Simulation summary

| Compound | Space group | System | Method | Remark | Result |
|---|---|---|---|---|---|
| tetragonal Fe1 Ni1 Pt6 | #123 | biaxial ε∥ = +1%, (001) plane | SevenNet-l3i5 (machine-learned potential) | - | strain energy 2.212 meV per atom; mean in-plane normal stress in the tension-positive convention 2.345 GPa |
| Ga3AlP2Sb2 | Cmm2 | +1.5% uniaxial strain along [001] | SevenNet-0 (machine-learned potential) | - | strain energy 0.906 meV per atom; uniaxial stress σ (positive in tension) 0.787 GPa |
| rhombohedral Al1 In1 O3 | #160 | under uniaxial strain of +0.5% in the [11-20] direction | r2SCAN+rVV10 | - | strain energy 0.163 meV per atom; uniaxial stress σ (positive in tension) 1.085 GPa |
| trigonal O6 Ru2 Sr1 | #162 | +0.75% [1-100]/[0001] shear strain | PBEsol | - | strain energy 0.090 meV per atom; τ_shear 0.286 GPa |
| cubic Al1 Co4 Nb1 | #216 | under uniaxial strain of -1.5% in the [001] direction | MACE-MPA-0 (machine-learned potential) | - | strain energy 1.407 meV per atom; uniaxial stress σ (positive in tension) -2.487 GPa |
| monoclinic C3 Ge1 Si5 Sn3 | #8 | biaxial ε∥ = +3%, (001) plane | LDA | - | strain energy 23.48 meV per atom; mean in-plane normal stress in the tension-positive convention 6.643 GPa |
| tetragonal Cu2 Mn1 Rh5 | #139 | biaxial ε∥ = -0.8%, (100) plane | HSE06 | doubtful | strain energy 1.293 meV per atom; mean in-plane normal stress in the tension-positive convention -2.000 GPa |
| orthorhombic La4 O4 Se3 | #38 | biaxial ε∥ = -1.6%, (010) plane | PET-MAD-S 1.6 (machine-learned potential) | - | strain energy 4.733 meV per atom; mean in-plane normal stress in the tension-positive convention -2.310 GPa |
| kesterite CZGeS | - | -3% uniaxial deformation along [110], cell otherwise fixed | PET-OMat-S (machine-learned potential) | - | strain energy 7.331 meV per atom; uniaxial stress σ (positive in tension) -4.155 GPa |
| Mg2STe | R3m | +4.5% shear strain between [1-100] and [0001] | r2SCAN+SOC | - | strain energy 2.349 meV per atom; τ_shear 0.611 GPa |
| CoNiGe2Si2 | R3m | +3% biaxial strain in the (0001) plane | PET-OMat-S (machine-learned potential) | - | strain energy 13.08 meV per atom; mean in-plane normal stress in the tension-positive convention 5.212 GPa |
| orthorhombic Ga1 In1 S2 Se1 | #36 | under uniaxial strain of -2.25% in the [010] direction | r2SCAN+D3(BJ) | - | strain energy 1.400 meV per atom; uniaxial stress σ (positive in tension) -0.894 GPa |
| zinc blende SiGe | - | under uniaxial strain of +2% in the [001] direction | Tersoff (force field) | - | strain energy 2.878 meV per atom; uniaxial stress σ (positive in tension) 2.185 GPa |
| monoclinic TaAs2 (tantalum diarsenide) | #12 | under uniaxial strain of -3% in the [010] direction | PBEsol | - | strain energy 10.69 meV per atom; uniaxial stress σ (positive in tension) -6.465 GPa |
| rhombohedral Ge1 La2 Mg1 O6 | #148 | biaxial ε∥ = -2%, (0001) plane | r²SCAN | - | strain energy 11.52 meV per atom; mean in-plane normal stress in the tension-positive convention -7.697 GPa |
| γ-SeO2 | Pmc21 | -2% biaxial strain in the (001) plane | rev-vdW-DF2 | - | strain energy 3.198 meV per atom; mean in-plane normal stress in the tension-positive convention -1.595 GPa |
| chalcopyrite AgAlSe2 | I-42d | -1% uniaxial strain along [100] | PET-OMAD-S (machine-learned potential) | - | strain energy 0.226 meV per atom; uniaxial stress σ (positive in tension) -0.302 GPa |
| HfPd2In | P4/mmm | -1.5% uniaxial strain along [100] | PET-OMat-S (machine-learned potential) | - | strain energy 0.746 meV per atom; uniaxial stress σ (positive in tension) -0.897 GPa |
| rhombohedral Al5 As6 In2 Sb1 | #160 | under uniaxial strain of -0.75% in the [1-100] direction | PET-MAD-S 1.6 (machine-learned potential) | - | strain energy 0.353 meV per atom; uniaxial stress σ (positive in tension) -0.623 GPa |
| rhombohedral Fe3 Si2 | #166 | biaxial ε∥ = -1.5%, (0001) plane | PET-OMat-S (machine-learned potential) | - | strain energy 7.989 meV per atom; mean in-plane normal stress in the tension-positive convention -7.072 GPa |
| wurtzite-derived Mg2SbN3 | - | under uniaxial strain of -2.4% in the [001] direction | PBEsol | - | strain energy 3.179 meV per atom; uniaxial stress σ (positive in tension) -2.893 GPa |
| monoclinic Bi2 O10 Te3 | #15 | biaxial ε∥ = -1.5%, (001) plane | MACE-MPA-0 (machine-learned potential) | doubtful: it relaxed to a cell whose proportions differ from the given one's by over 8% | strain energy 1.368 meV per atom; mean in-plane normal stress in the tension-positive convention -0.859 GPa |
| Cd2Zn3Te5 | I-4m2 | +1.2% shear strain between [100] and [001] | SOGGA | - | strain energy 0.340 meV per atom; τ_shear 0.302 GPa |
| orthorhombic Mo1 N3 Y1 | #40 | biaxial ε∥ = -0.75%, (010) plane | r²SCAN | - | strain energy 1.290 meV per atom; mean in-plane normal stress in the tension-positive convention -1.888 GPa |
| monoclinic Ag1 S1 Sc1 Se1 | #8 | biaxial ε∥ = -3%, (010) plane | optPBE-vdW | - | strain energy 13.58 meV per atom; mean in-plane normal stress in the tension-positive convention -3.417 GPa |
| rhombohedral Hg2 Mg2 Se3 Te1 | #160 | biaxial ε∥ = +1%, (11-20) plane | MACE-MPA-0 (machine-learned potential) | - | strain energy 1.267 meV per atom; mean in-plane normal stress in the tension-positive convention 0.656 GPa |
| cubic H6 Ir1 K2 Na1 | #225 | biaxial ε∥ = -1.6%, (110) plane | PET-MAD-S 1.6 (machine-learned potential) | - | strain energy 1.472 meV per atom; mean in-plane normal stress in the tension-positive convention -1.161 GPa |
| alpha-plumbic oxide | - | under uniaxial strain of -1% in the [100] direction | LDA | - | strain energy 0.335 meV per atom; uniaxial stress σ (positive in tension) -0.821 GPa |
| monoclinic Al1 As10 Ga1 In8 | #8 | under uniaxial strain of -2% in the [010] direction | r²SCAN | - | strain energy 3.060 meV per atom; uniaxial stress σ (positive in tension) -1.795 GPa |
| monoclinic Al2 As1 In3 N2 P2 | #6 | +3% uniaxial deformation along [001], cell otherwise fixed | SG4 | - | strain energy 8.252 meV per atom; uniaxial stress σ (positive in tension) 4.585 GPa |
| rhombohedral Ge5 S1 Se3 Te1 | #160 | biaxial ε∥ = +0.5%, (0001) plane | LDA | doubtful: it relaxed to a cell whose proportions differ from the given one's by over 8% | strain energy 0.397 meV per atom; mean in-plane normal stress in the tension-positive convention 0.573 GPa |
| high-pressure clinoenstatite (MgSiO3) | C2/c | +2% biaxial strain in the (100) plane | PET-MAD-S 1.6 (machine-learned potential) | - | strain energy 5.563 meV per atom; mean in-plane normal stress in the tension-positive convention 3.957 GPa |